Computed values

Within r²SCAN, tetragonal LaFeAsO is found to have a one-dimensional rms displacement of La atoms at 0 K of 0.033 Å, a one-dimensional rms displacement of Fe atoms at 0 K of 0.045 Å, a one-dimensional rms displacement of As atoms at 0 K of 0.042 Å and a one-dimensional rms displacement of O atoms at 0 K of 0.057 Å.

Within r²SCAN, beta-FeP4 (C2/c) (at 300 K) is found to have a cubic anharmonicity of the forces at classical thermal amplitudes as a percentage of the harmonic term of 11, a four-phonon percentage of the total scattering rate of heat-carrying phonons of 3 and a wave-like tunneling share of κ_L in percent of 1.

Within r2SCAN+rVV10, Ti2AsTe6 (C2/m) is found to have a theoretical E_g^SOC of 0.00 eV.

A Cl atom occupying an O lattice site (Cl_{O}) in Li2HfO3 (C2/c) (crystallographic site 8f, atomic coordinates (0.23, 0.42, 0.51)) was studied in r2SCAN with HSE06 band edges, where its luminescence band width at 300 K for capture of a hole by the defect with charge 0 equals 0.74 eV.

YScPdCu (F-43m) was studied in r²SCAN, where its elastic stiffness C11 equals 138 GPa, its elastic stiffness C12 equals 73.0 GPa and its elastic stiffness C44 equals 24.5 GPa.

Within PET-OMat-S (machine-learned potential), Ag4Zn2Ge (Cmmm) is found to have a formation energy from the elements of 0.05 eV atom⁻¹.

Sb2CNS3F11 (P-1) was studied in r2SCAN+rVV10, where its onset of opposite-spin states below the top of the valence band equals 1.68 eV and its spin splitting between the conduction band edges equals 0.97 eV.

Within r²SCAN, AlSiCN (P3m1) (600 K) is found to have a cubic anharmonicity of the forces at classical thermal amplitudes as a percentage of the harmonic term of 16, a four-phonon percentage of the total scattering rate of heat-carrying phonons of 4 and a wave-like tunneling share of κ_L in percent of 0.00.

Within r²SCAN, Ba5SrO6 (C2/m) is found to have a wavenumber of the most intense Raman band of 303 cm^-1, a Raman peak area percent (strongest line) of 46, a scattering efficiency per unit path length and solid angle of the strongest Raman peak of 12 ×10⁻⁹ per cm per sr, a total Raman scattering efficiency of 26 ×10⁻⁹ per cm per sr and a ⟨ε_∞⟩ of 3.84.

Fe3Al2Si4 (Cmcm) was studied in r²SCAN, where its elastic stiffness C44 equals 103 GPa, its elastic stiffness C55 equals 125 GPa and its elastic stiffness C66 equals 117 GPa.

Within r2SCAN+Gutzwiller, Co2PdZn2 (I4/mmm) is found to have a ratio of the Gutzwiller effective mass to the band mass of 1.23 and a Gutzwiller rms local moment √⟨m_z²⟩ at the most magnetic site of 1.33 μB.

Within HSE03, GaAl4P2Sb3(010) surface (Cm) (6.2 Å slab) is found to have a theoretical minimum direct energy gap of 0.837 eV.

Within r²SCAN, TiMoGe (I4/mmm) is found to have an electronic density of states near the Fermi level (within about 0.2 eV) of 0.617 states/eV per atom, an unscreened plasma energy averaged over polarisation directions of 4.245 eV, an unscreened plasma energy in the basal plane of 4.233 eV, a ħω_p,c of 4.268 eV, a ρ_0λ averaged over transport directions of 12.77 10⁻¹⁶ Ω m² and a resistivity–mean free path product in the basal plane of 12.91 10⁻¹⁶ Ω m².

CoIn2SnBi (P3m1) was studied in PET-OMat-S (machine-learned potential), where its lowest Γ-point phonon frequency excluding acoustic modes (imaginary reported as negative) equals 43.73 cm^-1.

Within r²SCAN, La3Rh6Sb2 (Im-3m) is found to have a La 5d partial density of states at the Fermi level per eV per La atom of 0.22, a La 4f partial density of states at the Fermi level per eV per La atom of 0.073, a Rh 4d partial density of states at the Fermi level per eV per Rh atom of 0.57, a Sb 5s partial density of states at the Fermi level per eV per Sb atom of 0.013 and a Sb 5p partial density of states at the Fermi level per eV per Sb atom of 0.41.

Within r²SCAN, Ba3CaSe4 (P4/mmm) (uniaxial [110] strain of -4.5%) is found to have an energy relative to the unstrained structure of 23.24 meV atom⁻¹ and a uniaxial tensile stress (negative in compression) of -5.238 GPa.

Within r2SCAN+rVV10, (H3O)CdCl3 (Pnma) is found to have a phonon free energy F_ph(50 K) of 131 meV atom⁻¹, a phonon free energy F_ph(100 K) of 128 meV atom⁻¹, a phonon free energy F_ph(200 K) of 112 meV atom⁻¹, a phonon free energy F_ph(298 K) of 90 meV atom⁻¹, a phonon free energy F_ph(600 K) of -12 meV atom⁻¹ and a phonon free energy F_ph(1000 K) of -194 meV atom⁻¹.

Within r2SCAN with spin–orbit coupling, p-type transport in Sb8Se3S9 (P-1) (remark: The undoped crystal's own electrons and holes change the coefficient by 10 μV/K or more up to 10¹⁸ per cm³ at 900 K, and the second set's often at heavier doping and lower temperature too. Those values hang on the gap, and on giving electrons and holes the same relaxation time. r2SCAN usually makes a gap too narrow. In the DFT code and without spin-orbit coupling, HSE06 gives these bands a gap of 1.68 eV) is found to have a thermopower at 900 K for a doping level of 1e+18 cm⁻³ of 676 μV K⁻¹, a thermopower at 900 K for a doping level of 1e+19 cm⁻³ of 526 μV K⁻¹, a thermopower at 900 K for a doping level of 1e+20 cm⁻³ of 330 μV K⁻¹ and a thermopower at 900 K for a doping level of 1e+21 cm⁻³ of 144 μV K⁻¹.

Within HSE06, Cu2ZnSnSeTe3 (Cm) ((001) biaxial strain, ε = +1%) is found to have an energy relative to the unstrained structure of 1.122 meV atom⁻¹ and a mean in-plane stress σ_∥ (positive = tensile) of 0.643 GPa.

Sc2Ti2O7 (C2/m) was studied in G₀W₀@r2SCAN, where its theoretical E_g,dir − E_g (G0W0, no excitonic effects) equals 0.11 eV.

BeGeAsP(22-3) surface (Cc) was studied in r²SCAN, where its surface energy equals 1.06 J/m^2.

C24H20N2O6 (P-1) was studied in HSE06, where its theoretical electronic band gap equals 3.34 eV.

Within HSE06, C3H4N6O (P2_1/c) is found to have a theoretical smallest direct band-gap energy E_g,dir of 4.32 eV and a theoretical E_g^SOC of 4.20 eV.

Within r2SCAN+rVV10 with HSE06 band edges, rhombohedral KNdTe2 (10-14) covered by rhombohedral Ti2O3 (0001) (remark: this method failed a lab check: a barrier's change between two metals on one substrate; 4f levels left out) is found to have a Schottky barrier Φ_n of 0.15 eV and a Schottky barrier Φ_p of 1.44 eV.

Within GFN1-xTB (tight binding), Pb4SSe2Te (R3m) (at 2 GPa) (remark: without LO-TO splitting) is found to have a highest-frequency Γ mode without LO–TO splitting of 273 cm^-1.

Within r²SCAN, Mg2CoB6 (Pbam) is found to have a modulus of rigidity of 155 GPa, an E of 366 GPa, a Poisson coefficient of 0.18, a mass density of 3.66 g/cm^3, a modulus of hydrostatic compression of 185 GPa and a universal elastic anisotropy index of 0.44.

Within r²SCAN, the (100) surface of La2O(CN2)2 (C2/c) (ending in N over C, from the bulk band edges) is found to have a conduction band minimum below the vacuum level of 3.04 eV.

Within r²SCAN, Ba3Sn4Ge2 (P3m1) is found to have a magnetic moment per atom of 0.00 μB/atom.

Within PBEsol, NbFePtPd (I-4m2) (lattice fixed to that of VFePtPd) is found to have a lowest Γ-point phonon frequency excluding acoustic modes (imaginary reported as negative) of 169.0 cm^-1.

Within time-dependent r2SCAN, SrCoRuO5 (C2/c) is found to have an energy loss at the strongest EEL peak by time-dependent density functional theory of 31.4 eV.

Within r2SCAN with HSE06 band edges, interstitial H in Sc(TeO3)F (Pnna) (in the growth that favours it most) is found to have a defect formation energy at the valence band maximum (q = +1) of -1.46 eV, a defect formation energy at the valence band maximum (q = 0) of 1.73 eV and a defect formation energy at the valence band maximum (q = -1) of 4.95 eV.

Ba4Nb3O10 (I4/mmm) was studied in r²SCAN, where its average phonon wavenumber equals 290 cm^-1, its Debye temperature θ_D from the average phonon frequency equals 557 K, its largest gap in the phonon spectrum equals 0 cm^-1, its zero-point energy equals 54.0 meV atom⁻¹ and its constant-volume specific heat capacity at 298 K equals 0.356 J g⁻¹ K⁻¹.